Computed values

SrYAuSe3, (010) film, about 8 Å thick (on the ordered crystal's own axes), with Te for the outermost Se
functional: hybrid DFT (HSE06)
computed band gap: 1.8 eV

Bi4V2O11 (space group P1)
functional: r²SCAN+rVV10
shear modulus: 17.4 GPa
Young's modulus: 44.3 GPa
Poisson ratio: 0.27
density: 6.43 g/cm³
hydrostatic bulk modulus: 31.0 GPa
universal anisotropy index: 1.1

Ta2CoSi2 (space group Immm)
functional: DFT (r2SCAN)
density of states within about 0.4 eV of the Fermi level: 0.541 states/eV per atom
shear modulus (Hill average): 146.8 GPa
Young's modulus (Hill average): 366.1 GPa
Poisson's ratio (Hill average): 0.247
longitudinal speed of sound in a polycrystal: 6.171 km/s
transverse speed of sound in a polycrystal: 3.579 km/s

V2Fe3Ge2 (space group R3m)
functional: DFT (r2SCAN)
vibrational free energy (50 K): 46 meV/atom
vibrational free energy (100 K): 44 meV/atom
vibrational free energy (200 K): 34 meV/atom
vibrational free energy (298 K): 14 meV/atom
vibrational free energy (600 K): -87 meV/atom
vibrational free energy (1000 K): -280 meV/atom

RuNiZn2 (space group P4/mmm)
functional: DFT (PBEsol)
lowest optical phonon at the zone centre (negative if imaginary): 171.6 cm⁻¹

ZnGa4As4S (space group R3m)
functional: r²SCAN + spin-orbit coupling
remark: The undoped crystal's own electrons and holes change the coefficient by 10 μV/K or more up to 10¹⁸ per cm³ at 900 K, and the second set's often at heavier doping and lower temperature too. Those values hang on the gap, and on giving electrons and holes the same relaxation time. r2SCAN usually makes a gap too narrow. HSE06 gives these bands a gap of 1.32 eV
undoped conductivity over relaxation time (600 K): 0.00027 ×10¹⁸ per Ω m s
undoped conductivity over relaxation time (900 K): 0.010 ×10¹⁸ per Ω m s

ZnInGaTe4 (space group I-4), conduction-band electrons
functional: r²SCAN + spin-orbit coupling
Seebeck coefficient at 900 K (doping 1e+18 per cm³): -632 μV/K
Seebeck coefficient at 900 K (doping 1e+19 per cm³): -436 μV/K
Seebeck coefficient at 900 K (doping 1e+20 per cm³): -248 μV/K
Seebeck coefficient at 900 K (doping 1e+21 per cm³): -108 μV/K

Ba3Lu4O9 (space group R32)
functional: MACE-MPA-0+D3(BJ) (machine-learned potential)
elastic constant C44: 45.35 GPa
Poisson's ratio (Hill average): 0.285
longitudinal speed of sound in a polycrystal: 4.846 km/s
transverse speed of sound in a polycrystal: 2.657 km/s
elastic Debye temperature: 349.5 K